DFT results

Within r²SCAN, KBS4O12Cl4 [#9] is found to have a highest frozen-ion linear electro-optic coefficient of 0.28 pm/V.
Within r²SCAN, BiNbO4 [#36] is found to have a highest frozen-ion linear electro-optic coefficient of 2.16 pm/V.